DFT results

At the revPBE level, YNaTe₄O₁₀ [P4₂/nbc] shows a calculated minimum vertical gap between the valence and conduction bands of 3.09 eV.

At the DFT (r2SCAN) level, SnSc₅ [Cmmm] shows a free-carrier plasma energy without interband screening of 2.15 eV, a minimum unscreened ħω_p over polarizations of 1.91 eV, a lowest plasmon energy of 13.53 eV, a LSPR quality factor −ε′/ε″ (λ = 633 nm) of 0.10, a solar energy absorption of an opaque layer of 46 % and a light transmittance τv of a 10 nm layer of 34 %.

According to DFT (r2SCAN), W₂CuBiO₈ [P1̄] has an optical dielectric constant of 6.02, an ionic contribution to the dielectric constant of 37.6, a real part of the refractive index of 2.45, a birefringence δ of 0.377, a reflectance R (hν < Eg) of 0.177 and an electronic contribution to the polarizability of 23.9 Å³ per formula unit.

At the DFT (r2SCAN) level, Au₂RhSc [P4/mmm] shows an optical reflectivity R at 450 nm of 63 %, an optical reflectivity R at 550 nm of 61 %, an optical reflectivity R at 633 nm of 63 % and an optical reflectivity R at 650 nm of 64 %.